{"compound": "Ag2Au3", "space_group": "C2/m, No. 12", "method": "r2SCAN", "volume-normalized absorption cross section of a small nanosphere in water (400–700 nm) [μm²/μm³]": 38, "volume-normalized absorption cross section of a small nanosphere in water (700–1350 nm) [μm²/μm³]": 0.83}
{"compound": "YPd8Ga4", "space_group": "I4/mmm, No. 139", "method": "r2SCAN", "volume-normalized absorption cross section of a small nanosphere in water (400–700 nm) [μm²/μm³]": 18, "volume-normalized absorption cross section of a small nanosphere in water (700–1350 nm) [μm²/μm³]": 5.2}
{"compound": "Ba7Bi2AsO2", "space_group": "I4/mmm, No. 139", "method": "r2SCAN+rVV10", "volume-normalized absorption cross section of a small nanosphere in water (400–700 nm) [μm²/μm³]": 11, "volume-normalized absorption cross section of a small nanosphere in water (700–1350 nm) [μm²/μm³]": 4.4}
{"compound": "Y2Pt4GaSn3", "space_group": "P-4m2, No. 115", "method": "r2SCAN", "volume-normalized absorption cross section of a small nanosphere in water (400–700 nm) [μm²/μm³]": 21, "volume-normalized absorption cross section of a small nanosphere in water (700–1350 nm) [μm²/μm³]": 7.3}